DFT results

Q: What does r²SCAN give for Y3Ni2Sn2 (Immm)?
A: The electrons per atom (filled shells, Sn 5p) is 3.3 and the band centre from the Fermi level (filled shells, Sn 5p) is -2.26 eV.

Task: estimate the r²SCAN result for CaB2C6 (Fmm2).
Answer: electrons per atom (filled shells, B 2p) 2.2, band centre from the valence band top (filled shells, B 2p) -4.88 eV, electrons per atom (filled shells, C 2p) 3.2 and band centre from the valence band top (filled shells, C 2p) -5.37 eV